DFT results

Zr4Co3Zn (Pmm2, #25) by r²SCAN → energy above the convex hull 90 meV per atom, atomization energy per atom 5.03 eV/atom, electronic DOS g(EF) 0.61 per eV per atom, Sommerfeld constant without mass enhancement 11.52 mJ/(mol K²), mass per unit volume 7.41 g/cm³
CrB-type TiB by PBEsol+DMFT → electronic heat capacity coefficient 2.694 mJ/(mol K²); vs experiment: TiB (Pnma): Sommerfeld coefficient = 2.96 mJ/(mol K²)
LiLa4NiO8 (Cmmm, #65) by r2SCAN+U → vibrational entropy S_vib at T = 50 K 25 J/(mol K), vibrational entropy S_vib at T = 100 K 91 J/(mol K), vibrational entropy S_vib at T = 200 K 224 J/(mol K), vibrational entropy S_vib at T = 298 K 329 J/(mol K), vibrational entropy S_vib at T = 600 K 549 J/(mol K), vibrational entropy S_vib at T = 1000 K 721 J/(mol K)
(10-11)-oriented Co3Al4 surface (R-3m, #166), film thickness 6.8 Å by PBEsol+DMFT → electronic heat capacity coefficient 29.176 mJ/(mol K²)
VSnS3Se (Ima2), +1% biaxial strain in the (001) plane by PBEsol+DMFT → electronic heat capacity coefficient 24.882 mJ/(mol K²)
Hf3Zr3MnSb2 (P-62m) by r²SCAN → energy above the convex hull 84 meV per atom, atomization energy per atom 5.39 eV/atom, electronic DOS g(EF) 0.50 per eV per atom, Sommerfeld constant without mass enhancement 10.53 mJ/(mol K²), mass per unit volume 9.59 g/cm³, formation energy E_f calculated with spin–orbit coupling (SOC) -0.446 eV/atom
Ti5S4 (I4/m, #87) by PBEsol+DMFT at 600 K with a fixed double counting → DMFT magnetic-ion character of the band-edge states (lesser of the two edge values, 0 if there is no gap or a broad band defines it) 0.00 %, electronic heat capacity coefficient by DMFT 20.97 mJ/(mol K²)
MgCu2VTe4 (I-42m), on the lattice of MgCu2SnTe4 by PBEsol+DMFT → electronic heat capacity coefficient 58.616 mJ/(mol K²)
Zr7Pt10 (Cmce, #64) by PET-MAD, by thermodynamic integration → uMLIP-predicted melting point 1817 K, heat of fusion by a universal potential 320 kJ/mol, solid-to-liquid volume change predicted by a foundation-model potential 4.2 %
CaFeAuP (P4/nmm, #129) by r²SCAN → energy above the convex hull 28 meV per atom, atomization energy per atom 4.12 eV/atom, electronic DOS g(EF) 0.38 per eV per atom, Sommerfeld constant without mass enhancement 3.60 mJ/(mol K²), mass per unit volume 7.18 g/cm³, formation energy E_f calculated with spin–orbit coupling (SOC) -0.737 eV/atom
SnGeS2 (Pmc21) by r2SCAN+rVV10 → vibrational entropy S_vib at T = 50 K 21.6 J/(mol K), vibrational entropy S_vib at T = 100 K 54.8 J/(mol K), vibrational entropy S_vib at T = 200 K 108.0 J/(mol K), vibrational entropy S_vib at T = 298 K 144.4 J/(mol K), vibrational entropy S_vib at T = 600 K 211.6 J/(mol K), vibrational entropy S_vib at T = 1000 K 262.4 J/(mol K)
Mg2MnRh9 (P4/mmm) by r²SCAN → energy above the convex hull 53 meV per atom, atomization energy per atom 4.84 eV/atom, electronic DOS g(EF) 0.99 per eV per atom, Sommerfeld constant without mass enhancement 28.0 mJ/(mol K²), mass per unit volume 10.14 g/cm³
TiMoS3Se (P3m1), +0.75% uniaxial strain along [11-20] by PBEsol+DMFT → electronic heat capacity coefficient 3.552 mJ/(mol K²)
Ca2Cu15Zn2 (R-3m, #166) by r²SCAN → energy above the convex hull 17 meV per atom, atomization energy per atom 3.54 eV/atom, electronic DOS g(EF) 0.36 per eV per atom, Sommerfeld constant without mass enhancement 16.0 mJ/(mol K²), mass per unit volume 7.40 g/cm³
Ti2CN (Pnnm), on the lattice of Zr2CN by PBEsol+DMFT → electronic heat capacity coefficient 4.556 mJ/(mol K²)
Sr3Au4Ga4 (Immm, #71) by r²SCAN → energy above the convex hull 8 meV per atom, atomization energy per atom 3.45 eV/atom, electronic DOS g(EF) 0.51 per eV per atom, Sommerfeld constant without mass enhancement 13.1 mJ/(mol K²), mass per unit volume 8.47 g/cm³, formation energy E_f calculated with spin–orbit coupling (SOC) -0.696 eV/atom